{"formula": "Co2FeMnSi2", "sg": "Pmc2_1, orthorhombic", "xc": "MACE-MPA-0 (machine-learned potential)", "unit cell volume [Å³]": 139.4, "number of atoms in the cell": 12}
{"formula": "CrB-type IrTh", "xc": "r2SCAN meta-GGA", "unit cell volume (Z = 4) [Å³]": 187.6}
{"formula": "L12 TiNi3", "sg": "Pm-3m", "xc": "r2SCAN meta-GGA", "unit cell volume [Å³]": 45.73, "number of atoms in the cell": 4}
{"formula": "Fe2Ni3Pd2", "sg": "C2/m, monoclinic", "xc": "PET-OMat-S (machine-learned potential)", "unit cell volume (Z = 2) [Å³]": 168.1}
{"formula": "Hf2O5Ti", "sg": "P-1, triclinic", "xc": "r²SCAN+U", "unit cell volume [Å³]": 191.4, "number of atoms in the cell": 16}
{"formula": "YCu2InO4", "sg": "P-3m1", "xc": "DFT (PBEsol)", "unit cell volume (Z = 1) [Å³]": 115.4}
{"formula": "BaGe2Ni2", "sg": "I4/mmm, tetragonal", "xc": "r²SCAN+rVV10", "unit cell volume (10 atoms) [Å³]": 199.3}
{"formula": "cotunnite hafnium(IV) oxide", "sg": "Pnma, orthorhombic", "xc": "PET-MAD-S 1.6 (machine-learned potential)", "unit cell volume [Å³]": 119.0, "number of atoms in the cell": 12}
{"formula": "AgCu5Mo2Ti2", "sg": "P4mm, tetragonal", "xc": "DFT (PBEsol)", "unit cell volume [Å³]": 138.1, "number of formula units Z": 1}
{"formula": "skippenite (Bi2Se2Te)", "xc": "DFT-LDA", "unit cell volume (hexagonal axes, Z = 3) [Å³]": 431.5, "volume per atom [Å³]": 28.76}
{"formula": "Y2AgSn", "sg": "Amm2", "xc": "MS-PBEl", "unit cell volume (8 atoms) [Å³]": 212.6}
{"formula": "BaCo2HoO6", "sg": "R3, rhombohedral", "xc": "DFT (PBEsol)", "unit cell volume (hexagonal axes, Z = 3) [Å³]": 328.8}
{"formula": "Zn8S7Se", "sg": "P3m1", "xc": "DFT-LDA", "unit cell volume (16 atoms) [Å³]": 305.3}
{"formula": "NbRu6Ti", "sg": "P4/mmm, tetragonal", "xc": "PET-MAD-S 1.6 (machine-learned potential)", "unit cell volume [Å³]": 114.4, "number of formula units Z": 1}
{"formula": "Au8PdRh6Ru9", "sg": "P31m, trigonal", "xc": "r2SCAN meta-GGA", "unit cell volume (24 atoms) [Å³]": 359.0}
{"formula": "antiperovskite HNa3Se", "xc": "mBEEF", "unit cell volume (5 atoms) [Å³]": 88.71}